Calculations on ScGaBr6 in Fm-3m with GGA-PBEsol (remark: without LO-TO splitting) yield a highest-frequency Γ mode without LO–TO splitting of 223 cm⁻¹. With r²SCAN + SOC, we obtain for electron transport in paraelectric SbSI a (S²σ/τ)_max at room temperature of 12 ×10¹⁰ W/(m K² s), a (S²σ/τ)_max at T = 600 K of 22 ×10¹⁰ W/(m K² s) and a (S²σ/τ)_max at T = 900 K of 30 ×10¹⁰ W/(m K² s). Calculations on Ru2Rh6Pt in C2/m with r²SCAN yield a Ru 4d partial density of states at the Fermi level per eV per Ru atom of 1.14, a Rh 4d partial density of states at the Fermi level per eV per Rh atom of 1.02 and a Pt 5d partial density of states at the Fermi level per eV per Pt atom of 0.72. With r²SCAN, we obtain for ScMn2Pd9 in P4/mmm a total magnetic moment per atom of 0.00 μB per atom. With r²SCAN, we obtain for PrCo2B2C in I4/mmm a ρλ along the worst axis of 46.3 ×10⁻¹⁶ Ω m². Calculations on Ca5Ge2N6 in C2/c with r²SCAN yield a B0 of 90 GPa. Calculations on Mg2In3Sn4 in C2/m with r²SCAN yield an absorption cross section per particle volume (C_abs/V) for a small sphere immersed in water, 400 to 700 nm of 7.6 μm²/μm³ and an absorption cross section per particle volume (C_abs/V) for a small sphere immersed in water, 700 to 1350 nm of 2.3 μm²/μm³. With r²SCAN, we obtain for V5CrGa2 in I4/mmm a D(EF) of 0.57 per eV per atom. Calculations on Al0.375Ga0.625As0.875Sb0.125/Ge grown on Ge(110) with HSE06 + SOC (remark: this method failed a lab check: barrier for electrons) yield a conduction band discontinuity ΔEc (positive if higher in Ge) of -0.280 eV. Calculations on Zr3Co3GaSi2 in P-62m (double counting: fixed, bands: pbesol, kelvin: 600) with PBEsol+DMFT at 600 K with a fixed double counting, paramagnetic yield a PM-state E_gap (DMFT) of 0.0 eV, a mass enhancement m*/m from DFT+DMFT of 1.69, a DMFT Sommerfeld coefficient per mole of formula units of 42.7 mJ/(mol K²), a largest PM-state long-lived site magnetic moment along one axis calculated with DMFT of 0.53 Bohr magnetons and a maximum root-mean-square z component of the instantaneous local moment in DMFT of 1.52 Bohr magnetons. With LDA, we obtain for MgScNO in Pbcm (under 4.5 GPa) a calculated Eg^dir of 1.420 eV. With r²SCAN+U, we obtain for Sr4Cu3ReO12 in I4/mmm a total magnetic moment per atom of 0.00 μB per atom. With GGA-PBEsol, we obtain for Mg2CuGaSe4 in I-42m a lowest ω_opt(Γ) (< 0 if imaginary) of 62.07 cm⁻¹. With HSE06, we obtain for Ca2NiPoO6 in P2_1/c a calculated smallest direct band-gap energy Eg,dir of 1.98 eV and a calculated band gap including spin-orbit coupling of 2.00 eV. Calculations on Sc3Ag2Ga4 in C2/m with r²SCAN yield a smallest gallium–gallium separation d_min of 2.53 angstrom, a minimum Ag–Ga interatomic distance of 2.56 angstrom and a minimum Sc–Ga interatomic distance of 2.90 angstrom. Calculations on Nb5Cr4Fe in P4/mmm with r²SCAN yield an unscreened free-electron (Drude) plasma energy of 5.13 eV, a minimum unscreened plasma energy over polarizations of 4.18 eV, a lowest bulk plasmon energy of 11.14 eV, an αs (opaque sample) of 38 %, a visible light transmittance of a 10 nm film of 12 % and a hyperbolic spectral bandwidth Δ(ħω) of 0.00 eV. Calculations on Rb2CuNi3F12 in R-3m with r²SCAN+U yield a ΔEf of -2.31 eV atom⁻¹. With r²SCAN, we obtain for the Ga 2p core level of GaAlSb2 in P-4m2 (reference: gallium, in space group 64) a VBM-referenced binding energy (BE) of 1116.69 eV, a XPS chemical shift of 0.29 eV, an initial-state term of the binding energy shift ΔEB of -0.14 eV and a final-state contribution to the CLS of 0.43 eV. Calculations on LiYUSe4 in Imma with r²SCAN+rVV10 shifted to the HSE06 gap yield a zero-frequency electronic refractive index of 2.32, a high-frequency dielectric constant of 5.37, a n at 589 nm of 2.49, a Δn(λ → ∞) of 0.115, a birefringence value (Δn) at λ = 589 nm of 0.229 and a lowest photon energy with direct absorption coefficient α_dir ≥ 1 μm⁻¹ of 2.32 eV. Calculations on Ca3Zr2SnN6 in C2/m (T = 600 K) with r²SCAN yield a lattice contribution to the thermal conductivity parallel to a of 4.5 W/(m·K), a b-direction phonon thermal conductivity kph of 4.3 W/(m·K) and a lattice thermal conductivity along the c axis of 3.6 W/(m·K). Calculations on CaRhPd in Imma with r²SCAN yield a real permittivity ε′ at 633 nm of -11 and a dielectric loss factor ε″ at 633 nm wavelength of 17. Calculations on interstitial Bi in BiPS4 in Ibca (in the growth that favours it most) with r²SCAN+rVV10 with HSE06 band edges (remark: further charges may be stable; From another starting structure this defect rearranged the whole cell, so a lower form exists, its energies are upper limits, and its levels may be wrong) yield a defect formation energy at the valence band maximum (q = +3) of -3.38 eV and a defect formation energy at the valence band maximum (q = +1) of -0.06 eV. With r²SCAN+rVV10, we obtain for Ge0.12Sb0.19Te0.28Se0.41 glass (remark: a learned potential made the glass) a high-frequency relative permittivity (ε∞) of 10.5 and an εs of 23.4. Calculations on ScTaNb2C4 in P2/m with r²SCAN yield an electric field gradient (EFG) Vzz at scandium nuclei of 0.28 ×10²¹ V/m², a scandium electric field gradient (EFG) asymmetry parameter of 0.50, an absolute value of the nuclear quadrupole coupling constant of scandium of 1.51 MHz, a highest ν_NQR(Sc) of 0.316 MHz, an electric field gradient (EFG) Vzz at tantalum nuclei of -5.88 ×10²¹ V/m² and a tantalum electric field gradient (EFG) asymmetry parameter of 0.39.